First-principles data

formula  space group  method  result
Hf$_6$FeSn$_2$  P$\bar{6}$2m, no. 189  PET-OMat-S (machine-learned potential)  conventional cell volume (9 atoms) 186.9 Å³
CaPd$_2$SeO$_6$  P2$_1$/c, no. 14  DFT-r2SCAN  volume of the unit cell (Z = 8) 1088 Å³
NaInClI  P4/mmm, no. 123  MACE-MPA-0 (machine-learned potential)  cell volume 145.5 Å³; number of formula units Z 1
Cs2TaVN4  I-4  r2SCAN+rVV10  unit-cell volume 312.0 Å³; number of formula units Z 2
Fe$_4$RuSi$_5$  Pmma, no. 51  DFT-PBEsol  unit-cell volume 213.4 Å³; number of atoms in the cell 20
K2ZnZrS4  P2/m  DFT-HSE06  unit-cell volume 183.2 Å³; number of atoms in the cell 8
Ti$_5$VRhNi  Pmm2, no. 25  DFT-PBEsol  unit cell volume 115.7 Å³; number of formula units Z 1
MgCoRuSn  F-43m  DFT-r2SCAN  unit cell volume (16 atoms) 240.6 Å³; volume per atom 15.04 Å³
Cd2TeS  P-4m2  DFT-PBE  cell volume 124.0 Å³; number of atoms in the cell 4
MgAg2Ga3  Pmc21  DFT-r2SCAN  volume of the unit cell (12 atoms) 212.5 Å³
Ge$_2$N$_2$O  Cmc2$_1$, no. 36  DFT-PBE  unit cell volume (20 atoms) 287.7 Å³; volume per atom 14.38 Å³
Zn$_7$Se$_4$S$_2$Te  Cm, no. 8  DFT-HSE06  unit-cell volume (Z = 2) 642.7 Å³
CaLa2Ni2  Cmmm  N12  cell volume (10 atoms) 263.2 Å³
SrGaS3  C2  DFT-r2SCAN  unit cell volume 957.6 Å³; number of atoms in the cell 40
Fr2NaAsBr6  Fm-3m  DFT-r2SCAN  cell volume 1398 Å³; number of atoms in the cell 40
Cs$_2$LiVS$_4$  Fddd, no. 70  DFT-r2SCAN  volume of the conventional unit cell 2000 Å³; number of formula units Z 8; volume per atom 31.25 Å³